Calculated properties

Q: What does r2SCAN with HSE06 band edges give for a Li-on-Zn substitution in YZn3N3 (space group P6_3/mmc, #194) (4f (1/3, 2/3, z) with z = 0.63)?
A: The trap level Et − Ev (0/-1) is 0.03 eV and the trap depth Ec − Et (0/-1) is 1.82 eV.

Q: What does r2SCAN+rVV10 with HSE06 band edges give for a N-on-S substitution in Zr2SeS3 (space group C2/m, #12) (on the 4i (0.37, 0, 0.05) site)?
A: The trap level Et − Ev (0/-1) is 0.01 eV and the trap depth Ec − Et (0/-1) is 1.33 eV.

Q: What does HSE give for the B-C pair (B_{C}–C_{i}) in diamond (carbon)?
A: The trap level Et − Ev (+1/0) is 1.20 eV, the trap depth Ec − Et (+1/0) is 4.11 eV, the trap level Et − Ev (0/-1) is 2.39 eV, the trap depth Ec − Et (0/-1) is 2.92 eV, the trap level Et − Ev (-1/-2) is 5.08 eV and the trap depth Ec − Et (-1/-2) is 0.23 eV.

Task: estimate the r2SCAN with HSE06 band edges result for O on N's site in Mg2InSbN4 (space group Pmn21) (site 2a at 0 0.68 0.63).
Answer: trap level Et − Ev (+1/0) 2.21 eV and trap depth Ec − Et (+1/0) 0.03 eV

Task: estimate the HSE result for an O vacancy in MoO3 (molybdic oxide) (space group Pna2_1, #33) (position 4a, x/a = 0.2, y/b = 0.29, z/c = 0.46) (remark: further charges may be stable).
Answer: trap level Et − Ev (+2/+1) 2.63 eV and trap depth Ec − Et (+2/+1) 0.45 eV

Task: estimate the r2SCAN with HSE06 band edges result for Zr on Sc's site in ZnSc2S4 (space group Fd-3m).
Answer: trap level Et − Ev (+1/0) 1.55 eV and trap depth Ec − Et (+1/0) 0.02 eV

Task: estimate the DD-RSH-CAM result for O vacancy in tetragonal SrHfO3 (space group I4/mcm) (site 4a at 0 0 0.25) (remark: further charges may be stable; The perfect crystal gains by a distortion that a defect or a carrier set off in another calculation, so it is probably unstable at 0 K, and these numbers are for the undistorted form).
Answer: trap level Et − Ev (+2/+1) 4.36 eV, trap depth Ec − Et (+2/+1) 2.70 eV, trap level Et − Ev (+1/0) 5.11 eV and trap depth Ec − Et (+1/0) 1.95 eV

Q: What does r2SCAN with HSE06 band edges give for a B-on-Si substitution in Ca3Al2Si3O12 garnet (remark: further charges may be stable)?
A: The trap level Et − Ev (+1/0) is 1.21 eV, the trap depth Ec − Et (+1/0) is 5.86 eV, the trap level Et − Ev (0/-1) is 1.88 eV and the trap depth Ec − Et (0/-1) is 5.18 eV.

Q: What does r2SCAN+rVV10 with HSE06 band edges give for a Te-on-Sn antisite in SnTe (tin monotelluride) (space group Pnma, #62) (remark: further charges may be stable)?
A: The trap level Et − Ev (0/-2) is 0.41 eV and the trap depth Ec − Et (0/-2) is 0.06 eV.

Task: estimate the HSE result for Si on Hf's site next to W on Hf's site in HfZrO4 (space group Pc) (an ordered alloy).
Answer: trap level Et − Ev (0/-1) 4.41 eV and trap depth Ec − Et (0/-1) 1.18 eV

Q: What does HSE give for Cu on Mg's site in Li2Mg2(SO4)3 (space group Pbcn)?
A: The trap level Et − Ev (+1/0) is 0.00 eV, the trap depth Ec − Et (+1/0) is 7.77 eV, the trap level Et − Ev (0/-1) is 3.94 eV, the trap depth Ec − Et (0/-1) is 3.83 eV, the trap level Et − Ev (-1/-3) is 6.59 eV and the trap depth Ec − Et (-1/-3) is 1.18 eV.

Task: estimate the HSE result for F on Te's site in Cu2CdGeTe3S (space group Cm) (site 2a at 0.63 0 0.19).
Answer: trap level Et − Ev (+1/-1) 0.61 eV and trap depth Ec − Et (+1/-1) 0.14 eV

Task: estimate the HSE result for interstitial Ag in Ag2GeO3 (space group P212121).
Answer: trap level Et − Ev (+1/0) 1.23 eV and trap depth Ec − Et (+1/0) 0.09 eV

Q: What does r2SCAN with HSE06 band edges give for a Si-on-N substitution in rock-salt scandium mononitride (space group Fm-3m, #225) (remark: further charges may be stable)?
A: The trap level Et − Ev (+1/0) is 0.64 eV, the trap depth Ec − Et (+1/0) is 0.28 eV, the trap level Et − Ev (0/-1) is 0.87 eV and the trap depth Ec − Et (0/-1) is 0.05 eV.

Task: estimate the r2SCAN with HSE06 band edges result for Fe on Si's site in BaSi2O5 (space group Pnma) (remark: further charges may be stable).
Answer: trap level Et − Ev (+1/0) 1.15 eV, trap depth Ec − Et (+1/0) 5.46 eV, trap level Et − Ev (0/-1) 2.36 eV, trap depth Ec − Et (0/-1) 4.25 eV, trap level Et − Ev (-1/-2) 5.69 eV and trap depth Ec − Et (-1/-2) 0.91 eV

Task: estimate the r2SCAN+rVV10 with HSE06 band edges result for interstitial Se in Cd3Te2Se (space group Cc, #9).
Answer: trap level Et − Ev (+2/+1) 0.03 eV, trap depth Ec − Et (+2/+1) 1.44 eV, trap level Et − Ev (+1/0) 0.29 eV and trap depth Ec − Et (+1/0) 1.18 eV

Task: estimate the DD-RSH-CAM result for O vacancy in Mg4Sb2O9 (space group P-3c1) (site 6f at 0.29 0 0.25).
Answer: trap level Et − Ev (-1/-2) 6.61 eV

Q: What does HSE give for S on F's site in C32H28F6N8O4Zn (space group P-1) (site 2i at 0.5 1.0 0.66)?
A: The trap level Et − Ev (+1/0) is 1.85 eV, the trap depth Ec − Et (+1/0) is 3.42 eV, the trap level Et − Ev (0/-1) is 2.20 eV and the trap depth Ec − Et (0/-1) is 3.07 eV.

Q: What does r2SCAN+rVV10 with HSE06 band edges give for La vacancy in SrLaSbTe (space group R3m) (remark: further charges may be stable)?
A: The trap level Et − Ev (+2/+1) is 0.17 eV, the trap depth Ec − Et (+2/+1) is 0.74 eV, the trap level Et − Ev (+1/-3) is 0.59 eV and the trap depth Ec − Et (+1/-3) is 0.32 eV.

Task: estimate the r²SCAN result for Ce on Si's site in amorphous Na2Si2O5 (mean over sites) (remark: the same calculation in HSE06 failed its lab check; a learned potential made the glass).
Answer: trap level Et − Ev (+1/0) -0.20 eV and trap level Et − Ev (0/-1) 2.70 eV

Q: What does r2SCAN with HSE06 band edges give for an O-on-P substitution in CaIn2P2 (space group P6_3/mmc, #194)?
A: The trap level Et − Ev (-1/-2) is 0.77 eV, the trap depth Ec − Et (-1/-2) is 0.35 eV, the trap level Et − Ev (-2/-3) is 0.86 eV and the trap depth Ec − Et (-2/-3) is 0.26 eV.

Task: estimate the r2SCAN with HSE06 band edges result for a substitutional Ga dopant in hexagonal diamond silicon.
Answer: trap level Et − Ev (0/-1) 0.04 eV and trap depth Ec − Et (0/-1) 0.93 eV
Experiment gives Si (Fd-3m) a defect level above the valence band of 0.0723 eV (for Ga, acceptor) and a defect level above the valence band of 0.074 eV (for Ga, acceptor, shallow).

Task: estimate the r2SCAN+rVV10 with HSE06 band edges result for a Sn-on-Be antisite in Ag2BeSnSe4 (space group I-42m, #121) (remark: further charges may be stable).
Answer: trap level Et − Ev (+2/0) 0.57 eV and trap depth Ec − Et (+2/0) 0.16 eV

Q: What does r2SCAN with HSE06 band edges give for an Al-on-Zn substitution in BaZnGaF7 (space group P2_1/c, #14)?
A: The trap level Et − Ev (+1/0) is 6.03 eV and the trap depth Ec − Et (+1/0) is 1.38 eV.

Task: estimate the r2SCAN with HSE06 band edges result for a P-on-Ga antisite in CuPt-ordered InGaP2.
Answer: trap level Et − Ev (+2/+1) 0.55 eV, trap depth Ec − Et (+2/+1) 0.94 eV, trap level Et − Ev (+1/0) 0.85 eV and trap depth Ec − Et (+1/0) 0.64 eV

Task: estimate the HSE result for a C-on-N substitution in Ba2NH (barium nitride hydride) (space group R-3m, #166) (remark: further charges may be stable).
Answer: trap level Et − Ev (+2/+1) 1.49 eV, trap depth Ec − Et (+2/+1) 0.50 eV, trap level Et − Ev (+1/-1) 1.60 eV and trap depth Ec − Et (+1/-1) 0.38 eV

Q: What does HSE give for the H-H pair (H_{i}–H_{i}) in α-calcium fluoride?
A: The trap level Et − Ev (+2/0) is 3.95 eV, the trap depth Ec − Et (+2/0) is 5.51 eV, the trap level Et − Ev (0/-2) is 7.98 eV and the trap depth Ec − Et (0/-2) is 1.47 eV.

Task: estimate the HSE result for a Sc vacancy in ScAl3C3 (space group P6_3/mmc, #194).
Answer: trap level Et − Ev (0/-1) 0.00 eV, trap depth Ec − Et (0/-1) 0.74 eV, trap level Et − Ev (-1/-2) 0.00 eV, trap depth Ec − Et (-1/-2) 0.74 eV, trap level Et − Ev (-2/-3) 0.01 eV and trap depth Ec − Et (-2/-3) 0.73 eV

Task: estimate the DD-RSH-CAM result for a Re-on-Si substitution in 3C-silicon carbide (space group F-43m, #216).
Answer: trap level Et − Ev (+2/+1) 0.28 eV, trap depth Ec − Et (+2/+1) 2.18 eV, trap level Et − Ev (+1/0) 2.20 eV and trap depth Ec − Et (+1/0) 0.25 eV

Q: What does r2SCAN+rVV10 with HSE06 band edges give for a Ga-on-Ag antisite in AgGaTe2 (silver gallium telluride) (space group I-42d, #122) (remark: further charges may be stable)?
A: The trap level Et − Ev (+2/0) is 0.65 eV and the trap depth Ec − Et (+2/0) is 0.59 eV.

Task: estimate the HSE result for Mo on In's site next to Sn on In's site in bixbyite In2O3 (space group Ia-3).
Answer: trap level Et − Ev (+4/+3) 1.27 eV, trap depth Ec − Et (+4/+3) 1.33 eV, trap level Et − Ev (+3/+2) 2.04 eV and trap depth Ec − Et (+3/+2) 0.56 eV

Q: What does HSE give for a Cl-on-O substitution in K6Si2O7 (space group P2_1/c, #14) (crystallographic site 4e, x/a = 0.43, y/b = 0.66, z/c = 0.63)?
A: The trap level Et − Ev (+1/0) is 4.23 eV, the trap depth Ec − Et (+1/0) is 1.02 eV, the trap level Et − Ev (0/-1) is 4.36 eV and the trap depth Ec − Et (0/-1) is 0.89 eV.